- SrMn3(PO4)3 (Imma), Sr migration by the interstitial mechanism, charge: 2, path: the easiest that leads in all three directions: r2SCAN+U on a learned potential's paths migration barrier in all three directions 3.30 eV